Calculated properties

## RbOH (space group Cmc21, #36), p-type transport
HSE06 + spin-orbit coupling results
(PF/τ)_max (300 K): 9.6 ×10¹⁰ W/(m K² s)
(PF/τ)_max (600 K): 25 ×10¹⁰ W/(m K² s)
(PF/τ)_max (900 K): 32 ×10¹⁰ W/(m K² s)

## 1T-PtSe2 (space group P-3m1, #164)
optB88-vdW results
magnetic moment per atom: 0.00 μB per atom

## La5Au2Sb (space group I4/mcm)
r²SCAN results
net μ_spin (SOC): 1.14 μB per formula unit

## FeSc3O (space group Pm-3m, #221), -1.5% biaxial strain parallel to (111), zero out-of-plane strain
r²SCAN results
remark: without LO-TO splitting
highest phonon wavenumber at q = 0 (without LO–TO splitting): 489 cm^-1

## I41/a BaMoO4(101) on Fm-3m PbF2(111)
r2SCAN+rVV10 results
W_sep: 0.491 J/m^2
shortest distance across the interface: 2.50 angstrom
interface dipole potential: -0.960 eV

## Mn8CuLi3O16 (space group Pmm2, #25)
r2SCAN+U results
G: 65 GPa
E: 168 GPa

## Mg3Ir2Cu (space group C2/m), Au substituting for Ir, 1 in 8
vdW-DF-cx results
density of states N(E) averaged over approximately EF ± 0.4 eV: 0.290 states/eV per atom

## ZrMgSc4 (space group C2/m, #12)
r²SCAN results
largest sphere-integrated spin magnetisation: 0.53 μ_B

## TaCu2Sr3O9 (space group P-3m1, #164)
r²SCAN results
worst-axis ρ0λ: 36.1 ×10⁻¹⁶ Ω m²

## VTiLa2O6 (space group P21/c, #14), (010) surface, outermost layer O, subsurface O and La
r2SCAN+U results
tensile surface stress τ averaged over in-plane directions: 0.8 N/m

## WTaS4 (space group Cmm2, #35)
r2SCAN+rVV10 results
average volume per atom: 19.0 Å3/atom

## AlTiHf2 (space group P4/mmm, #123)
r²SCAN results
width of the photon-energy range with hyperbolic dispersion: 0.00 eV
average interband contribution to Im(ε) in the 800–2500 nm range: 50

## Ho2SbO2 (space group I4/mmm)
r²SCAN results
average net Bader charge per Ho atom: 2.04 e
average net Bader charge per Sb atom: -1.28 e
average net Bader charge per O atom: -1.40 e

## WGe2 (space group I4/mmm, #139), -1% equibiaxial strain in (001)
GGA-PBEsol results
minimum optical phonon frequency ω_min at the Γ point (imaginary modes negative): 180.2 cm^-1

## FeCoPt2 (space group P4/mmm), (110) surface
r²SCAN results
surface energy γ: 2.36 J/m^2

## Cu5Pd6Ge (space group Cmmm, #65)
r²SCAN results
R(450 nm): 52 %
R(550 nm): 60 %
R(633 nm): 64 %
R(650 nm): 65 %